At the PBE level, Lu3BiN [Pm-3m] shows a cell volume (Z = 1) of 105.6 Å³ and a volume per atom of 21.12 Å³. At the MACE-MPA-0 (machine-learned potential) level, Hf2CN [P4/nmm] shows a cell volume (Z = 2) of 96.46 Å³. According to CHGNet 0.3.0 (machine-learned potential), Mn3Ir [P63/mmc] has a cell volume V (Z = 2) of 94.56 Å³. According to HSE06, cubic PbHfO3 [Pm-3m] has a unit cell volume (Z = 1) of 70.55 Å³. At the AM05 level, BiAsO4 [I41/amd] shows a unit-cell volume of 348.7 Å³ and a number of formula units Z of 4. At the r2SCAN level, TiFeSi [Pnma, #62] shows a volume of the unit cell (Z = 4) of 156.5 Å³. At the rev-vdW-DF2 level, Pb₃SiC₂ [P3m1, #156] shows a cell volume (Z = 1) of 124.3 Å³. According to HSE06, ScMo₂AlIn₃ [Fmm2, #42] has a volume of the conventional unit cell of 532.0 Å³ and a number of atoms in the cell of 28. According to HSE06, K₄AgAu₃C₈ [Fmmm, #69] has a unit cell volume (64 atoms) of 1670 Å³. At the r2SCAN+rVV10 level, α-vanadia [Pmmn, #59] (remark: doubtful: it relaxed to a cell whose proportions differ from the given one's by over 8%) shows a conventional cell volume (14 atoms) of 172.5 Å³. According to r2SCAN, Li₂Cd₂Se₃ [P4₂/nmc, #137] has a volume of the conventional unit cell of 339.6 Å³, a number of formula units Z of 2 and a volume per atom of 24.26 Å³. According to PET-OMat-S (machine-learned potential), Pd₂GeSi [Pm, #6] has a conventional cell volume of 253.6 Å³, a number of atoms in the cell of 16 and a volume per atom of 15.85 Å³. At the PBE level, wurtzite cadmium(II) sulfide [P6₃mc, #186] shows a unit-cell volume of 104.4 Å³ and a number of atoms in the cell of 4. According to r2SCAN+SOC, PtAu [Cmmm, #65] has a conventional cell volume of 65.69 Å³ and a number of formula units Z of 2. At the PBEsol+D3(BJ) level, Mg₄In₃Sn [P4/mmm, #123] shows a unit cell volume (8 atoms) of 171.5 Å³. At the PBEsol level, AgGeSb [F-43m, #216] shows a conventional cell volume of 274.1 Å³, a number of formula units Z of 4 and a volume per atom of 22.84 Å³. According to RPBE, InAl2As3 [I-4m2] has a volume of the conventional unit cell (Z = 2) of 312.0 Å³ and a volume per atom of 26.00 Å³. At the r2SCAN level, Ti3Ru2Zn [P4/mmm] shows a unit-cell volume (Z = 1) of 87.99 Å³ and a volume per atom of 14.67 Å³. According to r2SCAN+rVV10, TlAcTe₂ [R-3m, #166] has a unit cell volume (hexagonal axes, 12 atoms) of 476.5 Å³. According to MACE-MPA-0 (machine-learned potential), Hg₃Zn₅S₆Se₂ [P3m1, #156] has a volume of the unit cell (16 atoms) of 374.4 Å³. According to PET-OMAD-S (machine-learned potential), MgCd₂ZnTe₃S [Cm, #8] has a unit cell volume of 475.0 Å³ and a number of formula units Z of 2. According to HSE06, CsY₂CuSe₄ [Cmcm, #63] has a unit cell volume (Z = 4) of 878.7 Å³. At the r2SCAN level, cubic tungstic oxide (remark: doubtful: two programs disagree under PBEsol) shows a cell volume V (4 atoms) of 55.21 Å³. According to r2SCAN+D3(BJ)-ATM, C4H6Cl10Ge4 [P-1] has a cell volume V (Z = 1) of 469.6 Å³ and a volume per atom of 19.57 Å³.